## hafnium vanadium oxide Hf₂V₂O₉ in Cmce, No. 64, temperature: 300
Boltzmann equation in the hybrid HSE06 results
mean lattice thermal conductivity at 300 K by the Boltzmann equation in HSE06: 3.76 W/(m K)
lattice thermal conductivity in its worst direction at 300 K by the Boltzmann equation in HSE06: 3.37 W/(m K)
ratio of the best direction's lattice thermal conductivity to the worst's at 300 K by the Boltzmann equation in HSE06: 1.26
mean width of the phonons, as a share of their frequency, at 300 K by the Boltzmann equation in HSE06: 2.66 %
share of the lattice thermal conductivity that is tunnelling between modes at 300 K by the Boltzmann equation in HSE06: 13.00 %

## LaO₄Y in Cm, No. 8, temperature: 300
Boltzmann equation in the hybrid HSE06 results
mean lattice thermal conductivity at 300 K by the Boltzmann equation in HSE06: 7.38 W/(m K)
lattice thermal conductivity in its worst direction at 300 K by the Boltzmann equation in HSE06: 5.99 W/(m K)
ratio of the best direction's lattice thermal conductivity to the worst's at 300 K by the Boltzmann equation in HSE06: 1.38
mean width of the phonons, as a share of their frequency, at 300 K by the Boltzmann equation in HSE06: 2.14 %
share of the lattice thermal conductivity that is tunnelling between modes at 300 K by the Boltzmann equation in HSE06: 2.71 %